First-principles data

Ti$_{6}$IrHg (space group Pm$\bar{3}$, #200) was studied in r2SCAN meta-GGA, where its unit cell volume (Z = 1) equals 131.4 Å³ and its volume per atom equals 16.42 Å³. Within PBE+U, K$_{2}$LiFeF$_{6}$ (space group P$\bar{3}$m1, #164) is found to have a cell volume V (10 atoms) of 149.8 Å³. Within HSE06 hybrid DFT, PbGeO$_{4}$ (space group P2$_{1}$/c, #14) is found to have a volume of the conventional unit cell (Z = 2) of 125.1 Å³. ZnTi$_{2}$Te$_{4}$ (space group C2/m, #12) was studied in r2SCAN meta-GGA, where its cell volume V (14 atoms) equals 356.0 Å³ and its volume per atom equals 25.43 Å³.